Simulation summary

## HfN/(AlN)_11/GaN structure at ε = −2% with In in atomic plane 3 of the channel
GGA-PBEsol results
remark: planes in order from the GaN
sheet density: 36.0 10¹²/cm²
avg. barrier height: 1.51 eV
minimum nitride-plane buckling Δz<sub>min</sub>: 0.59 Å
2D electron gas depth: 5.63 Å
subband spacing: 1.18 eV

## Zr on nitride planes Al·Al·Al·Al·Al·Al·Ga on GaN at −1.1% strain, In in channel plane 2
PBE results
remark: planes in order from the GaN
sheet density: 10.9 10¹²/cm²
avg. barrier height: 1.88 eV
minimum nitride-plane buckling Δz<sub>min</sub>: 0.60 Å
2D electron gas depth: 3.85 Å
subband spacing: 0.897 eV